When MgPbO3 (space group R3c) is calculated with MACE-MPA-0+D3(BJ) (machine-learned potential), the volume of the conventional unit cell (hexagonal axes) is 366.0 Å³ and the number of atoms in the cell is 30.
When TiPd4Al3 (space group R-3m) is calculated with r2SCAN meta-GGA, the volume of the conventional unit cell (hexagonal axes) is 350.4 Å³ and the number of formula units Z is 3.